formula, symmetry, theory, result
(NO)(ClF2), P21/m, HSE06+D3, cell volume (Z = 2) 162.6 Å³
Hf3Sn, Pm-3n, r²SCAN, cell volume (Z = 2) 172.7 Å³; volume per atom 21.59 Å³
Zn2As2O7, P2_1/c, r²SCAN, cell volume 533.7 Å³; number of atoms in the cell 44
Ca2CuAu7, P-4m2, r²SCAN, cell volume (10 atoms) 205.2 Å³
YMg3Al5Si3N12, P1, r²SCAN, cell volume (Z = 1) 264.2 Å³; volume per atom 11.01 Å³
BaSrTi2O6, Amm2, SevenNet-0 (machine-learned potential), cell volume 259.3 Å³; number of atoms in the cell 20
Cu2ZnSnSeTe3, Ama2, r²SCAN, cell volume (Z = 4) 873.1 Å³
HfNi2GaAs, I4mm, PBE, cell volume (Z = 2) 149.0 Å³